First-principles data

Ba6Sc2Al4O15 (P2/c) was studied in r2SCAN, where its vibrational entropy (50 K) equals 51 J/(mol K), its vibrational entropy (100 K) equals 176 J/(mol K), its vibrational entropy (200 K) equals 416 J/(mol K), its vibrational entropy (298 K) equals 610 J/(mol K), its vibrational entropy (600 K) equals 1018 J/(mol K) and its vibrational entropy (1000 K) equals 1345 J/(mol K). AgCuAl2Se4 (I-42m) was studied in r2SCAN, where its vibrational entropy (50 K) equals 44.0 J/(mol K), its vibrational entropy (100 K) equals 109.6 J/(mol K), its vibrational entropy (200 K) equals 212.8 J/(mol K), its vibrational entropy (298 K) equals 283.2 J/(mol K), its vibrational entropy (600 K) equals 417.6 J/(mol K) and its vibrational entropy (1000 K) equals 517.6 J/(mol K). Within a learned potential, harmonic, at constant volume, on a structure that the potential relaxed and DFT didn't, TaVO5 (P21/c) is found to have a harmonic heat capacity at 298 K by a learned potential of 129.5 J/(mol K). Within r²SCAN+rVV10, Ba5RhBi2 (Pbam) is found to have an energy above hull of 0.0 meV/atom, a cohesive energy of 3.62 eV/atom, a states at Fermi level of 0.20 per eV per atom, an unenhanced Sommerfeld coefficient of 3.84 mJ/(mol K²), a density of 6.33 g/cm³ and a formation energy with spin-orbit coupling of -0.855 eV/atom.